Calculated properties

r²SCAN predicts that hexagonal zirconium indium gallium carbide Zr4InGaC2 [P-6m2, hexagonal] (remark: metallic, and in good metals electrons carry most of the heat) has a bulk-to-shear modulus ratio of 1.44, a compressional wave velocity of 6.14 km s⁻¹, a shear sound velocity of 3.69 km s⁻¹, an average sound speed v_avg of 4.08 km s⁻¹, a Debye temperature T_D of 466 K and a minimum lattice thermal conductivity κ_min of 1.1 W/mK. r²SCAN+rVV10 predicts that orthorhombic calcium tin sulfide Ca2Sn2S5 [Cmc2_1, orthorhombic] has a bulk-to-shear modulus ratio of 1.96, a compressional wave velocity of 3.49 km s⁻¹, a shear sound velocity of 1.93 km s⁻¹, an average sound speed v_avg of 2.15 km s⁻¹, a Debye temperature T_D of 218 K and a minimum lattice thermal conductivity κ_min of 0.48 W/mK. r²SCAN predicts that monoclinic rubidium strontium cerium oxide Rb2SrCeO4 [P2/m, monoclinic] has a bulk-to-shear modulus ratio of 1.86, a compressional wave velocity of 4.85 km s⁻¹, a shear sound velocity of 2.72 km s⁻¹, an average sound speed v_avg of 3.02 km s⁻¹, a Debye temperature T_D of 339 K and a minimum lattice thermal conductivity κ_min of 0.81 W/mK. r²SCAN+U+rVV10 gives tetragonal Rb2WBr2Cl4 [I4/mmm, tetragonal] a bulk-to-shear modulus ratio of 1.83, a compressional wave velocity of 2.70 km s⁻¹, a shear sound velocity of 1.52 km s⁻¹, an average sound speed v_avg of 1.69 km s⁻¹, a Debye temperature T_D of 164 K and a minimum lattice thermal conductivity κ_min of 0.34 W/mK. r²SCAN predicts that Sr2Pt [Pnnm] (remark: metallic, and in good metals electrons carry most of the heat) has a bulk-to-shear modulus ratio of 1.90, a compressional wave velocity of 2.95 km s⁻¹, a shear sound velocity of 1.64 km s⁻¹, an average sound speed v_avg of 1.83 km s⁻¹, a Debye temperature T_D of 162 K and a minimum lattice thermal conductivity κ_min of 0.31 W/mK. r²SCAN predicts that barium monoferrite (BaFe2S4) has a bulk-to-shear modulus ratio of 1.84, a compressional wave velocity of 3.68 km s⁻¹, a shear sound velocity of 2.07 km s⁻¹, an average sound speed v_avg of 2.30 km s⁻¹, a Debye temperature T_D of 241 K and a minimum lattice thermal conductivity κ_min of 0.54 W/mK. r²SCAN gives cubic hafnium platinum antimonide Hf3Pt3Sb4 [I-43d, cubic] a bulk-to-shear modulus ratio of 2.65, a compressional wave velocity of 4.08 km s⁻¹, a shear sound velocity of 2.04 km s⁻¹, an average sound speed v_avg of 2.29 km s⁻¹, a Debye temperature T_D of 248 K and a minimum lattice thermal conductivity κ_min of 0.60 W/mK. r²SCAN gives monoclinic BaCaSiO4 [P2_1/m, monoclinic] a bulk-to-shear modulus ratio of 2.63, a compressional wave velocity of 4.93 km s⁻¹, a shear sound velocity of 2.48 km s⁻¹, an average sound speed v_avg of 2.78 km s⁻¹, a Debye temperature T_D of 335 K and a minimum lattice thermal conductivity κ_min of 0.90 W/mK. r²SCAN gives tetragonal CaNi2GeP [I4mm, tetragonal] (remark: metallic, and in good metals electrons carry most of the heat) a bulk-to-shear modulus ratio of 1.78, a compressional wave velocity of 5.76 km s⁻¹, a shear sound velocity of 3.26 km s⁻¹, an average sound speed v_avg of 3.63 km s⁻¹, a Debye temperature T_D of 436 K and a minimum lattice thermal conductivity κ_min of 1.1 W/mK. r²SCAN gives Ag2TiF7 [C2/c] a bulk-to-shear modulus ratio of 2.12, a compressional wave velocity of 4.01 km s⁻¹, a shear sound velocity of 2.16 km s⁻¹, an average sound speed v_avg of 2.41 km s⁻¹, a Debye temperature T_D of 306 K and a minimum lattice thermal conductivity κ_min of 0.84 W/mK. r²SCAN gives tetragonal Y2Zr intermetallic [I4/mmm, tetragonal] (remark: metallic, and in good metals electrons carry most of the heat) a bulk-to-shear modulus ratio of 1.83, a compressional wave velocity of 3.74 km s⁻¹, a shear sound velocity of 2.10 km s⁻¹, an average sound speed v_avg of 2.34 km s⁻¹, a Debye temperature T_D of 224 K and a minimum lattice thermal conductivity κ_min of 0.46 W/mK. r²SCAN gives orthorhombic Sc3NiCu2 intermetallic [Cmmm, orthorhombic] (remark: metallic, and in good metals electrons carry most of the heat) a bulk-to-shear modulus ratio of 2.27, a compressional wave velocity of 5.49 km s⁻¹, a shear sound velocity of 2.89 km s⁻¹, an average sound speed v_avg of 3.23 km s⁻¹, a Debye temperature T_D of 378 K and a minimum lattice thermal conductivity κ_min of 0.97 W/mK. r²SCAN predicts that cubic scandium germanide Sc4Ge3 [I-43d, cubic] (remark: metallic, and in good metals electrons carry most of the heat) has a bulk-to-shear modulus ratio of 1.58, a compressional wave velocity of 5.86 km s⁻¹, a shear sound velocity of 3.44 km s⁻¹, an average sound speed v_avg of 3.81 km s⁻¹, a Debye temperature T_D of 417 K and a minimum lattice thermal conductivity κ_min of 0.96 W/mK. r²SCAN gives monoclinic silver scandium tin sulfide Ag2Sc2SnS6 [C2/m, monoclinic] a bulk-to-shear modulus ratio of 2.33, a compressional wave velocity of 3.64 km s⁻¹, a shear sound velocity of 1.90 km s⁻¹, an average sound speed v_avg of 2.13 km s⁻¹, a Debye temperature T_D of 228 K and a minimum lattice thermal conductivity κ_min of 0.54 W/mK. r²SCAN+rVV10 gives orthorhombic C12H12CdO6 [C222_1, orthorhombic] a bulk-to-shear modulus ratio of 3.02, a compressional wave velocity of 3.51 km s⁻¹, a shear sound velocity of 1.68 km s⁻¹, an average sound speed v_avg of 1.89 km s⁻¹, a Debye temperature T_D of 266 K and a minimum lattice thermal conductivity κ_min of 0.85 W/mK. r²SCAN+rVV10 gives CaInBi2 [P4/mmm] (remark: metallic, and in good metals electrons carry most of the heat) a bulk-to-shear modulus ratio of 2.62, a compressional wave velocity of 2.64 km s⁻¹, a shear sound velocity of 1.33 km s⁻¹, an average sound speed v_avg of 1.49 km s⁻¹, a Debye temperature T_D of 143 K and a minimum lattice thermal conductivity κ_min of 0.31 W/mK. r²SCAN predicts that trigonal Mg3IrCu2 intermetallic [P-3m1, trigonal] (remark: metallic, and in good metals electrons carry most of the heat) has a bulk-to-shear modulus ratio of 2.21, a compressional wave velocity of 4.68 km s⁻¹, a shear sound velocity of 2.49 km s⁻¹, an average sound speed v_avg of 2.78 km s⁻¹, a Debye temperature T_D of 336 K and a minimum lattice thermal conductivity κ_min of 0.88 W/mK. r²SCAN gives orthorhombic SrSi2B2O8 [Pnma, orthorhombic] a bulk-to-shear modulus ratio of 1.57, a compressional wave velocity of 7.33 km s⁻¹, a shear sound velocity of 4.31 km s⁻¹, an average sound speed v_avg of 4.78 km s⁻¹, a Debye temperature T_D of 637 K and a minimum lattice thermal conductivity κ_min of 1.8 W/mK. r²SCAN predicts that rhombohedral SrZn(CO3)2 [R-3, rhombohedral] has a bulk-to-shear modulus ratio of 2.94, a compressional wave velocity of 5.95 km s⁻¹, a shear sound velocity of 2.88 km s⁻¹, an average sound speed v_avg of 3.23 km s⁻¹, a Debye temperature T_D of 426 K and a minimum lattice thermal conductivity κ_min of 1.3 W/mK. r²SCAN+U gives trigonal yttrium indium molybdenum oxide YInMo2O8 [P-3m1, trigonal] a bulk-to-shear modulus ratio of 2.48, a compressional wave velocity of 3.72 km s⁻¹, a shear sound velocity of 1.90 km s⁻¹, an average sound speed v_avg of 2.13 km s⁻¹, a Debye temperature T_D of 237 K and a minimum lattice thermal conductivity κ_min of 0.58 W/mK. r²SCAN predicts that orthorhombic indium tin oxide In2SnO5 [Pnma, orthorhombic] has a bulk-to-shear modulus ratio of 2.76, a compressional wave velocity of 6.11 km s⁻¹, a shear sound velocity of 3.02 km s⁻¹, an average sound speed v_avg of 3.39 km s⁻¹, a Debye temperature T_D of 434 K and a minimum lattice thermal conductivity κ_min of 1.2 W/mK. r²SCAN gives CaScPt2Ga [I-4m2] (remark: metallic, and in good metals electrons carry most of the heat) a bulk-to-shear modulus ratio of 3.96, a compressional wave velocity of 3.94 km s⁻¹, a shear sound velocity of 1.71 km s⁻¹, an average sound speed v_avg of 1.94 km s⁻¹, a Debye temperature T_D of 211 K and a minimum lattice thermal conductivity κ_min of 0.55 W/mK. r²SCAN+rVV10 predicts that C7H6NNaO3S2 [P212121] has a bulk-to-shear modulus ratio of 1.81, a compressional wave velocity of 3.77 km s⁻¹, a shear sound velocity of 2.13 km s⁻¹, an average sound speed v_avg of 2.37 km s⁻¹, a Debye temperature T_D of 315 K and a minimum lattice thermal conductivity κ_min of 0.89 W/mK. r²SCAN+rVV10 gives monoclinic La4IrSe2S [P2/m, monoclinic] (remark: metallic, and in good metals electrons carry most of the heat) a bulk-to-shear modulus ratio of 2.10, a compressional wave velocity of 4.06 km s⁻¹, a shear sound velocity of 2.19 km s⁻¹, an average sound speed v_avg of 2.44 km s⁻¹, a Debye temperature T_D of 241 K and a minimum lattice thermal conductivity κ_min of 0.52 W/mK.